HSE gives InCuSrS3 (P21/m) a theoretical band-gap energy of 1.67 eV.

HSE06+D3 gives C12H12N2Te2 (P-1) (at p = 2 GPa) a longest C bond length in the first coordination shell of 1.486 Å and a dilatation ΔV/V of -12.74 %.

r²SCAN predicts that Au5Ni4 (I4/mmm) has a density of electronic states g(E) within roughly 0.2 eV on either side of the Fermi level of 1.006 states/eV per atom and a maximum spin magnetic moment on a single atom of 0.518 μ_B.

r²SCAN gives Zn6NbZr (P4/mmm) a shear modulus of 62.7 GPa, a modulus of elasticity in tension of 160 GPa, a Poisson's ratio of 0.28, a mass density of 7.66 g/cc, an inverse volume compressibility of 120 GPa and a universal elastic anisotropy index of 0.74.

optB88-vdW gives Mo4Te5S3 (Cm) (+1.5% shear strain between [001] and [010]) a theoretical lowest direct band-gap energy E_dir of 1.010 eV.

r²SCAN+rVV10 predicts that La4Te3 (C2/m) has a NN La–Te separation of 3.21 Å.

r²SCAN predicts that an electron trapped by its own lattice distortion in Al2Sr2O5 (Ima2) (remark: the carrier may be free) has a trapping energy E_trap of 0.60 eV, a level position below the CBM of 2.29 eV and an energy cost of the lattice distortion of 1.69 eV.

r²SCAN predicts that PdCaAsO6 (P312) has a calcium phonon band centre of 192 cm-1, a palladium phonon band centre of 267 cm-1, an arsenic phonon band centre of 251 cm-1 and an oxygen phonon band centre of 457 cm-1.

r²SCAN+U+rVV10 predicts that TiCs2I5 (I4mm) has a DOS effective mass md* of the conduction band of 12 mₑ, an effective conduction band density of states (300 K) of 1e+21 per cm³, a ΔE to next CB (same spin) of 0.00 eV, an effective mass of a hole (m*h) of 5.3 mₑ, a mh* (DOS) of 5.1 mₑ and an effective density of states in the valence band at room temperature of 2.9e+20 per cm³.

DD-r²SCANH predicts that MoSTe (Cm) (under uniaxial strain of -3% in the [010] direction) has a theoretical lowest direct band-gap energy E_dir of 1.648 eV.

DFT-LDA predicts that a neutral gallium vacancy defect (next to 2 As and 2 Sb) in Ga3In2As4Sb (Cm) (30-atom cell, μi = μi(pure element)) (remark: doubtful: it includes the strain energy of another functional's geometry) has a formation enthalpy of 2.83 eV.

r²SCAN+U predicts that MoCuF6 (P-1) has a valence band edge splitting ΔEv between spin channels of 1.04 eV and an opposite-spin CBM relative to the overall CBM of 1.86 eV.

r²SCAN predicts that RhLuO3 (Pnma) has a static dielectric constant ε0 of 17.8.

HSE gives ilmenite SnMgO3 a lattice thermal conductivity along the a axis at room temperature from the Boltzmann transport equation with HSE06 of 13.26 W/m·K, a lattice contribution to the thermal conductivity along b at room temperature (Boltzmann transport, HSE06 hybrid functional) of 13.26 W/m·K, a κL,c (300 K, BTE, HSE06) of 12.06 W/m·K, a mean free path above which phonons carry half of the heat at room temperature (Boltzmann transport, HSE06) of 85.9 nm, an isotopically pure mean κL at room temperature (HSE06, BTE) of 13.16 W/m·K and a fraction of the scattering of heat-carrying phonons arising from four-phonon (4ph) processes in an HSE06 Boltzmann transport calculation at room temperature of 3.6 %. When SnMgO3 (phase not stated) is measured, the thermal conductivity is 0.0808 W/(cm K) (321.7 K, bulk density 5.18 g/cm3, water absorption 0.26%) and the thermal conductivity is 0.0761 W/(cm K) (317.3 K, bulk density 5.18 g/cm3, water absorption 0.26%).

r²SCAN predicts that C15 Co2Yb has a N(EF) including spin-orbit coupling of 1.49 per eV per atom.

r²SCAN+rVV10 gives P63mc InN(10-10) on Pnma CaSnO3(010) a work of separation of 1.46 J m-2, a d_min (film–substrate) of 2.15 Å and an interfacial dipole shift of 0.142 eV.

r²SCAN gives CdY2La (Pmm2) a lowest optical phonon frequency at Γ (imaginary shown as negative) of 62.65 cm-1.

r²SCAN+rVV10 with HSE06 band edges gives an arsenic-on-chlorine antisite in Ca3AsCl3 (Pm-3m) an emission FWHM at room temperature for electron capture in charge state 0 of 0.38 eV.

r²SCAN gives AgCe2S4 (Fdd2) a ħω_p of 0.41 eV, an rms band velocity at the Fermi level of 0.37 ×10⁵ m/s, a ρ0λ product of 133 ×10⁻¹⁶ Ω m², a smallest principal plasma frequency of 0.34 eV, a largest intraband plasma frequency of 0.50 eV and a ρλ along the most favorable axis of 87.5 ×10⁻¹⁶ Ω m².

r²SCAN gives Ga4Pd3IrCa2 (P-4m2) (remark: metallic, and in good metals electrons carry most of the heat) a B/G ratio of 3.87, a longitudinal acoustic velocity of 4.24 km/s, a shear wave velocity of 1.86 km/s, a mean acoustic wave velocity of 2.10 km/s, a θD of 236 K and a lower limit of lattice thermal conductivity of 0.63 W/m·K.

r²SCAN predicts that Fe2CoAl (F-43m) has an optical absorption per unit volume of a small spherical particle in water between 400 and 700 nm of 15 μm²/μm³ and an optical absorption per unit volume of a small spherical particle in water between 700 and 1350 nm of 6.3 μm²/μm³.

r²SCAN predicts that NpAg2Li3S6 (C2/m) has a formation energy of -1.00 eV/atom.

r²SCAN with spin–orbit coupling gives hole carriers in Bi4GeS7 (Cm) (remark: The undoped crystal's own electrons and holes change the coefficient by 10 μV/K or more up to 10¹⁹ per cm³ at 600 K and up to 10²⁰ at 900 K, and the second set's often at heavier doping and lower temperature too. Those values, of which some even have their sign reversed, hang on the gap, and on giving electrons and holes the same relaxation time. r2SCAN usually makes a gap too narrow. HSE06 gives these bands a gap of 0.56 eV) a maximum S²σ/τ at room temperature of 15 ×10¹⁰ W/(m K² s), a maximum S²σ/τ at 600 K of 24 ×10¹⁰ W/(m K² s) and a maximum S²σ/τ at 900 K of 25 ×10¹⁰ W/(m K² s).

r²SCAN gives HfCa2S4 (Cmmm) (calculated at 600 K) a median speed of heat-carrying phonons along the lowest-κ direction of 1.9 km/s and a τ_median of heat carriers along the axis of smallest κ of 5.6 ps.